First-principles data

BaFPZn (P4/nmm); HSE; total spin moment 0.00 μB/formula unit
perovskite GdMnO3; r²SCAN+U+rVV10; total spin moment 3.0 μB/formula unit
FeNi3Pt4 (P4mm); DFT-LDA (remark: another spin order may be lower); total spin moment 5.8 μB/formula unit
Mn2RuAuSb2 (P-4m2); WC (remark: another spin order may be lower); total spin moment 7.07 μB/formula unit
RbSbSe2 (P-1); r²SCAN+rVV10; total spin moment 0.00 μB/formula unit
FeO4Zn3 (Pm); r²SCAN+U; total spin moment 0.00 μB/formula unit
CoMnNi6 (R-3m); r²SCAN (remark: another spin order may be lower); total spin moment 9.33 μB/formula unit
Lu4Ir2N (Fd-3m); r²SCAN; total spin moment 0.00 μB/formula unit
CoPtNi3 (I4mm); GGA-PBEsol (remark: another spin order may be lower); total spin moment 3.81 μB/formula unit
C10F14NNa (P-1); r²SCAN; total spin moment 0.00 μB/formula unit
La7ScTi8Sb8O48 (P312); r²SCAN; total spin moment 0.00 μB/formula unit
CaFe2Ge4Ir2Sr (C222); HSE (remark: another spin order may be lower); total spin moment 6.50 μB/formula unit
CsF7MnZr (Cmcm); r²SCAN (remark: other calculations of this phase find no net moment); total spin moment 5.0 μB/formula unit
LaMg2Sn2 (I4/mmm); r²SCAN; total spin moment 0.00 μB/formula unit
Ba2RuH6 (Fm-3m); r²SCAN; total spin moment 0.00 μB/formula unit
I2Pb (P4_2/nmc); rev-vdW-DF2; total spin moment 0.00 μB/formula unit